triclinic Cd6S5Te (space group #1)
functional: hybrid DFT (HSE06)
calculated band gap: 1.03 eV

monoclinic AgSbSe3Sn (space group #11)
functional: hybrid DFT (HSE06)
calculated band gap: 0.91 eV

rhombohedral CdS3Sn3Te (space group #160)
functional: HSEsol
calculated band gap: 1.14 eV

monoclinic F5NaSn (space group #15)
functional: hybrid DFT (HSE06)
calculated band gap: 6.96 eV

Ga2Se5 (space group Pnn2)
functional: hybrid DFT (HSE06)
calculated band gap: 1.92 eV

orthorhombic AgTe (space group #62), geometry from r2SCAN plus rVV10 nonlocal correlation
functional: r2SCAN0
calculated band gap: 1.59 eV
measured: band gap = 0.73 eV (orthorhombic)

monoclinic N2PbSiSn4 (space group #10)
functional: hybrid DFT (HSE06)
calculated band gap: 0.00 eV

BaTiF6 (space group R-3m), +1.2% uniaxial strain along [11-20]
functional: B3PW91
calculated band gap: 6.85 eV

BaFeF4 (space group Cmc21)
functional: r2SCANh
calculated band gap: 3.09 eV

ScHfPt6 (space group P4/mmm)
functional: DFT (r2SCAN)
calculated band gap: 0.00 eV

LaRhAuSi2 (space group I-4m2)
functional: DFT (r2SCAN)
calculated band gap: 0.00 eV

monoclinic LiCm2RuO6 (space group #14)
functional: hybrid DFT (HSE06)
calculated band gap: 2.31 eV

orthorhombic BeMg4O25Si10 (space group #37)
functional: DFT (r2SCAN)
calculated band gap: 5.69 eV

triclinic C12H10CuN12 (space group #2)
functional: r2SCAN+rVV10
calculated band gap: 1.86 eV

tetragonal Ac2HfN2S2 (space group #139)
functional: hybrid DFT (HSE06)
calculated band gap: 1.98 eV

triclinic Ca3GeO9Si2 (space group #2)
functional: hybrid DFT (HSE06)
calculated band gap: 6.26 eV

orthorhombic As3Ca3In (space group #62)
functional: r2SCAN+rVV10
calculated band gap: 1.09 eV

trigonal Al2As2GaP (space group #156), at 4 GPa
functional: hybrid DFT (HSE06)
calculated band gap: 1.86 eV

tetragonal Ag2P2Sr (space group #139)
functional: LAK
calculated band gap: 0.00 eV

rhombohedral Ag7Cl42Cs14In6Tl (space group #148)
functional: HSEsol
calculated band gap: 1.94 eV

CuGaTe0.75S1.25 (space group I-42d), random alloy
functional: hybrid DFT (HSE06)
calculated band gap: 1.50 eV

LuV0.5As0.5O4 (space group I41/amd), random alloy
functional: hybrid DFT (HSE06)
calculated band gap: 4.99 eV

cubic Ga3Ge4Rh3 (space group #229)
functional: DFT (r2SCAN)
calculated band gap: 0.00 eV

trigonal CsF6LiZr (space group #149), under biaxial strain of -3% in the (0001) plane
functional: hybrid DFT (HSE06)
calculated band gap: 9.17 eV